Calculated properties

Crystal; Space group; System; measured; Functional; Remark; Result
Ruddlesden-Popper SnBa2O4; -; +1.6% uniaxial deformation along [001]; -; PBEsol; doubtful; m_h* (harmonic average over directions) 1.759 mₑ
rock-salt NbC; Fm-3m; -; a = 4.461 Å (γ, fcc (rock-salt)), density 7.8 g/cm³ (fcc, pyrolytic deposit); PBEsol; -; "a 4.448 Å; density ρ 7.919 g/cm^3; mean nearest-neighbour (NN) spacing 2.224 Å; average distance between Nb and its 6 nearest neighbours 2.224 Å"